Calculated properties

AuCaAs (space group P$\bar{6}$m2, No. 187), uniaxially strained by +2.4% along [1$\bar{1}$00], zero transverse strain by r2SCAN meta-GGA → 589 nm reflectivity 41.66 %, n at 589 nm 3.926, absorption index k at 589 nm 1.628, n at 193 nm 1.698, absorption index k at 193 nm 1.521
MnNb (space group Pm$\bar{3}$m, No. 221) by PBEsol+SOC → near-Fermi-level density of states (DOS, window half-width ≈ 0.4 eV) 0.522 states/eV per atom
CdCuPdLu (space group F$\bar{4}$3m, No. 216) by r2SCAN meta-GGA → volume-normalised absorption cross-section of a small spherical particle in water over 400–700 nm 40 μm²/μm³, volume-normalised absorption cross-section of a small spherical particle in water over 700–1350 nm 1.7 μm²/μm³
BiAu$_{2}$K$_{4}$Sb (space group Amm2, No. 38) by r²SCAN+rVV10 → C$_{11}$ 27.7 GPa, C$_{12}$ 5.2 GPa, C$_{13}$ 21.6 GPa, C$_{22}$ 40.2 GPa, C$_{23}$ 12.1 GPa, C$_{33}$ 42.0 GPa
magnesium orthogermanate (space group Imma, No. 74), Li on the Mg site (Li$_{\mathrm{Mg}}$), Wyckoff position 4e at (0, 0.25, 0.64) by r²SCAN with HSE06 band edges (remark: further charges may be stable) → transition level ε(-/0) measured from the VBM 1.67 eV, transition level ε(-/0) measured down from the CBM 3.26 eV
BiSbS$_{3}$ (space group Pnma, No. 62), (100) surface plane by r²SCAN+rVV10 → γ$_{surf}$ 0.25 J/m2
Y$_{3}$NTe$_{3}$ (space group P2$_{1}$/c, No. 14) by r²SCAN + spin-orbit coupling → thermoelectric power of the undoped crystal along its lowest-resistivity direction at 900 K 438 μV K⁻¹, Seebeck coefficient α without doping (second most conductive axis, T = 900 K) 223 μV K⁻¹, S (undoped, third-best conducting axis, 900 K) 305 μV K⁻¹
TlSr2NdCu2O7 (space group Pmm2) by r²SCAN shifted to the HSE06 gap → a-axis refractive index at 589 nm 2.57, index of refraction for b-polarized light (589 nm) 2.37, RI at 589 nm (along c) 2.56